Simulation summary

Q: What does r2SCAN+U give for tetragonal NiFeTeO6 (P42nm)?
A: The unsigned on-site spin magnetic moment (Ni, w/ SOC) is 1.32 Bohr magnetons and the unsigned on-site spin magnetic moment (Fe, w/ SOC) is 3.90 Bohr magnetons.

Q: What does r2SCAN give for tetragonal NiRh2Pt (P4/mmm)?
A: The unsigned on-site spin magnetic moment (Ni, w/ SOC) is 1.02 Bohr magnetons, the unsigned on-site spin magnetic moment (Rh, w/ SOC) is 0.55 Bohr magnetons, the unsigned on-site spin magnetic moment (Pt, w/ SOC) is 0.25 Bohr magnetons and the total spin magnetic moment with spin-orbit coupling is 2.26 μB per formula unit.

Task: estimate the r2SCAN result for monoclinic Ni4RuPt3 (C2/m).
Answer: unsigned on-site spin magnetic moment (Ni, w/ SOC) 0.93 Bohr magnetons, unsigned on-site spin magnetic moment (Ru, w/ SOC) 1.58 Bohr magnetons, unsigned on-site spin magnetic moment (Pt, w/ SOC) 0.35 Bohr magnetons and total spin magnetic moment with spin-orbit coupling 6.14 μB per formula unit

Q: What does r2SCAN+rVV10 give for hexagonal CsCeTe2 (P63/mmc)?
A: The unsigned on-site spin magnetic moment (Ce, w/ SOC) is 1.04 Bohr magnetons.

Task: estimate the r2SCAN+U result for monoclinic Zn2CrWO6 (P21/c).
Answer: unsigned on-site spin magnetic moment (Cr, w/ SOC) 2.49 Bohr magnetons, unsigned on-site spin magnetic moment (W, w/ SOC) 0.46 Bohr magnetons and total spin magnetic moment with spin-orbit coupling 3.97 μB per formula unit

Q: What does r2SCAN give for trigonal Rb3PbCu2F9 (P-3m1)?
A: The unsigned on-site spin magnetic moment (Cu, w/ SOC) is 0.74 Bohr magnetons and the total spin magnetic moment with spin-orbit coupling is 1.99 μB per formula unit.

Task: estimate the r2SCAN+U result for CaUGe2O7 (C2).
Answer: unsigned on-site spin magnetic moment (U, w/ SOC) 1.57 Bohr magnetons and total spin magnetic moment with spin-orbit coupling 1.89 μB per formula unit

Q: What does r2SCAN+rVV10 give for rhombohedral Cs2HgTcCl6 (R-3m)?
A: The unsigned on-site spin magnetic moment (Tc, w/ SOC) is 2.06 Bohr magnetons.

Q: What does r2SCAN give for rhombohedral Mg2VSbO6 (R3)?
A: The unsigned on-site spin magnetic moment (V, w/ SOC) is 1.51 Bohr magnetons.

Q: What does r2SCAN+rVV10 give for monoclinic Na2MgPuCl8 (P2/m)?
A: The unsigned on-site spin magnetic moment (Pu, w/ SOC) is 3.66 Bohr magnetons and the total spin magnetic moment with spin-orbit coupling is 3.84 μB per formula unit.

Q: What does r2SCAN give for tetragonal Fe2NiPt (P4/mmm)?
A: The unsigned on-site spin magnetic moment (Fe, w/ SOC) is 3.12 Bohr magnetons, the unsigned on-site spin magnetic moment (Ni, w/ SOC) is 0.81 Bohr magnetons, the unsigned on-site spin magnetic moment (Pt, w/ SOC) is 0.37 Bohr magnetons and the total spin magnetic moment with spin-orbit coupling is 7.10 μB per formula unit.

Task: estimate the r2SCAN result for cubic Ba4Bi3MnO12 (Im-3m).
Answer: unsigned on-site spin magnetic moment (Mn, w/ SOC) 3.01 Bohr magnetons

Task: estimate the r2SCAN+U+rVV10 result for monoclinic Ca2PbVCl8 (P2/m).
Answer: unsigned on-site spin magnetic moment (V, w/ SOC) 2.52 Bohr magnetons

Task: estimate the r2SCAN result for trigonal Al2AmSi2O8 (P-3c1).
Answer: unsigned on-site spin magnetic moment (Am, w/ SOC) 6.29 Bohr magnetons and total spin magnetic moment with spin-orbit coupling 6.86 μB per formula unit

Q: What does r2SCAN+rVV10 give for rhombohedral NaPuBr6 (R-3)?
A: The unsigned on-site spin magnetic moment (Pu, w/ SOC) is 3.24 Bohr magnetons.

Q: What does r2SCAN+rVV10 give for monoclinic Rb3La2CeTe6 (C2/m)?
A: The unsigned on-site spin magnetic moment (Ce, w/ SOC) is 1.03 Bohr magnetons and the total spin magnetic moment with spin-orbit coupling is 0.99 μB per formula unit.